Compound  Symmetry  System  Functional  Result
B19′ CuZr  -  -  r2SCAN meta-GGA  volume 17 Å^3/atom
Dy2Tl5In  I4/mmm  -  PBEsol, quasi-harmonic to first order  mean linear thermal expansivity at 300 K calculated with the PBEsol functional 20.1 ppm/K; PBEsol Grüneisen parameter γ at 300 K 2.11; αV BT (300 K, PBEsol) 3.48 MPa/K
monoclinic iron vanadium sulfide (Fe2VS4)  #7  -  r2SCAN+rVV10  crystallographic density Dx 4.14 g/cm3; E_hull (compound itself excluded from the hull) 42 meV atom⁻¹; cohesive energy 4.64 eV per atom
cubic copper phosphide (Cu2P)  #225  -  a learned potential, quasi-harmonic to first order, on a structure that the potential relaxed and DFT didn't  orientationally averaged coefficient of linear thermal expansion α at 300 K from a machine-learned interatomic potential 15.4 ppm/K; mean αL (ML potential, 300–1000 K) 16.3 ppm/K; MLIP-predicted mode-averaged Gruneisen parameter at T = 300 K 2.03; MLIP-predicted isochoric thermal pressure coefficient at 300 K 5.70 MPa/K; a-axis CTE at 300 K (MLIP) 15.4 ppm/K; αb (300 K, MLIP) 15.4 ppm/K
monoclinic Ge3O4F4  #10  -  r2SCAN+rVV10  formation energy from the elements -2.2 eV per atom
hexagonal YFe3Pt2 intermetallic  #191  -  DFT (PBE)  volume 16 Å^3/atom
orthorhombic chromium iron phosphide (CrFeP)  #62  -  r2SCAN meta-GGA  largest atom-resolved magnetic moment 2.64 μB; spontaneous magnetization 0.00 T; energetic preference for ferromagnetism over the lowest-lying alternative ordering -295 meV per magnetic atom
monoclinic magnesium beryllium scandium oxide (MgBeSc2O5)  #10  -  DFT (PBE)  volume 11 Å^3/atom
YMgCI  P-3m1  -  a calculation of effective masses (r2SCAN on HSE06+D3's structure, without spin-orbit coupling)  smallest principal value of the conduction-band effective mass tensor 0.73 m_e; heaviest principal electron mass 15.47 m_e; electron density-of-states effective mass 4.55 m_e; energy separation to the next conduction band at the CBM 0.08 eV; smallest vertical gap to the next band up among states near the conduction band edge 0.07 eV; avg. mh* 0.62 m_e
rhombohedral lithium silver iron oxide (LiAgFe4O8)  #160  -  r2SCAN meta-GGA  crystallographic density Dx 5.09 g/cm3; E_hull (compound itself excluded from the hull) 117 meV atom⁻¹; cohesive energy 4.65 eV per atom; DOS(EF) 0.04 per eV per atom
AlIn3Se4  P1  sheet, 1 layer  PET-MAD-S 1.6+D3(BJ) (machine-learned potential)  energy of cleavage 0.3 J m⁻²
AlSi2O4(PO4)  P1  -  r2SCAN meta-GGA  magnetic moment 0.0 μB per atom